Computed values

r²SCAN+rVV10 gives Pd₅Cl₁₄ in P1̄ a density of 3.86 g cm⁻³, a formation energy with respect to competing phases of 14 meV per atom and a cohesive energy (E_coh) of 2.79 eV per atom. r2SCAN meta-GGA gives Li₅Ca₂Zr₃N₇ in R3m a density of 4.10 g cm⁻³, a formation energy with respect to competing phases of 67 meV per atom and a cohesive energy (E_coh) of 4.94 eV per atom.